Simulation summary

compound  symmetry  case  method  remark  result
Nb6Zn7  R-3m, rhombohedral  -  r2SCAN meta-GGA  -  shortest Nb–Nb bond length 2.43 Å; shortest Zn–Zn bond length 2.49 Å; minimum Nb–Zn interatomic distance 2.83 Å
VPtS3Se  P3m1  spins ferromagnetic  rev-vdW-DF2  -  V/N 19.0 Å3/atom
Pd2AuZn3  P4/mmm  -  r2SCAN meta-GGA  -  Pd 4d partial density of states at the Fermi level per eV per Pd atom 0.17; Au 5d partial density of states at the Fermi level per eV per Au atom 0.075; Zn 3d partial density of states at the Fermi level per eV per Zn atom 0.006
cubic diamond (carbon)  -  O-Ge pair (O_C–Ge_C)  HSE06 hybrid DFT  -  (2+/+) defect level above the top of the valence band 0.24 eV; (2+/+) defect level below the bottom of the conduction band 5.06 eV; (+/0) defect level above the top of the valence band 2.09 eV; (+/0) defect level below the bottom of the conduction band 3.21 eV; (0/-) defect level above the top of the valence band 3.66 eV; (0/-) defect level below the bottom of the conduction band 1.64 eV
PtBi4  I41/a, tetragonal  -  r2SCAN+rVV10  -  mean atoms-in-molecules (AIM) basin volume for Pt 23.5 Å^3; mean atoms-in-molecules (AIM) basin volume for Bi 30.0 Å^3
monolayer SnS2 on Sc(0001)  -  -  r2SCAN+rVV10  the sheet didn't stay whole  work of adhesion W_adh for rigid separation 9.67 J m⁻²; interlayer distance 1.30 Å; WF of the contact 3.67 eV; vacuum level change (sheet-covered minus bare surface) 2.33 eV
SrAg3Se3  R-3, rhombohedral  -  r2SCAN+rVV10  -  average net Bader charge per Ag atom 0.29 e; average net Bader charge per Sr atom 1.48 e; average net Bader charge per Se atom -0.79 e
Rb2Rh(IO3)6  R-3, rhombohedral  -  r2SCAN meta-GGA  -  mean atoms-in-molecules (AIM) basin volume for Rb 24.6 Å^3; mean atoms-in-molecules (AIM) basin volume for Rh 10.8 Å^3; mean atoms-in-molecules (AIM) basin volume for I 16.6 Å^3; mean atoms-in-molecules (AIM) basin volume for O 15.1 Å^3